Simulation summary

[r2SCAN+rVV10] Ga₃Se (101̄7) [#166]: work function = 4.4 eV
[r2SCAN+rVV10] Sr4Hf3Si(BO3)8 [R-3]: theoretical density = 5.00 g cm⁻³, decomposition energy ΔEd (compound minus competing phases) = 40 meV/atom, cohesive energy Ec = 6.94 eV atom⁻¹
[r2SCAN+rVV10] CuInIBr₃ [#1]: formation energy from the elements = -0.7 eV atom⁻¹
[HSE06+SOC] chalcopyrite AgAlS2 [I-42d], holes: thermopower at 900 K for a doping level of 1e+18 cm⁻³ = 820 uV/K, thermopower at 900 K for a doping level of 1e+19 cm⁻³ = 622 uV/K, thermopower at 900 K for a doping level of 1e+20 cm⁻³ = 423 uV/K, thermopower at 900 K for a doping level of 1e+21 cm⁻³ = 222 uV/K
[HSE] C₃₀H₂₂Cl₄CuN₈O₄ [#2]: calculated lowest direct bandgap = 2.66 eV
[LAK] SnZnSSe [#156], +3% biaxial strain parallel to (0001), zero out-of-plane strain: calculated min. direct gap = 1.283 eV
[r²SCAN] Nb₂Fe₂₁B₆ [#225]: calculated band-gap energy = 0.0 eV
[r2SCAN+rVV10] SrAg₅ (112̄1)/orthorhombic BiVO₄ (010) interface: shortest interatomic distance across the interface = 2.41 Å, dipole-induced potential shift at the interface = -1.30 eV